CaCrP2O7 (space group P-1) was studied in r2SCAN+rVV10 (remark: not the ground state), where its maximum atom-resolved spin moment equals 3.283 μB.

Within PBEsol+SOC, CsNiO2 (space group Cmcm) (ferromagnetic (010) sheets with alternating magnetization) is found to have a maximum atom-resolved spin moment of 0.603 μB and a largest single-atom μ_orb (magnitude) of 0.065 μB.

Ca2CuF8 (space group C2/m) (+1% biaxial strain in the (010) plane) was studied in r2SCAN, where its maximum atom-resolved spin moment equals 0.594 μB, its strain energy equals 1.022 meV per atom and its direction-averaged in-plane stress σip (positive for tension) equals 1.806 GPa.

Within r2SCAN, the (101) surface plane of Mn2GeSe4 (space group I-42m) (10.1 Å thick layer) (remark: not the ground state) is found to have a maximum atom-resolved spin moment of 4.429 μB.

monazite EuPO4 was studied in HSE06, where its maximum atom-resolved spin moment equals 5.973 μB.

GdRh5Ga (space group R-3) was studied in PBE+U, where its maximum atom-resolved spin moment equals 6.900 μB.

Within r2SCAN, VRhPd6 (space group P4/mmm) (remark: doubtful: the cells may be in different spin or electronic states, so their differences needn't come from the stated change) is found to have a maximum atom-resolved spin moment of 1.807 μB.

cubic MnZrF6 (+1% equibiaxial strain in (001)) was studied in PBEsol+U, where its maximum atom-resolved spin moment equals 4.701 μB.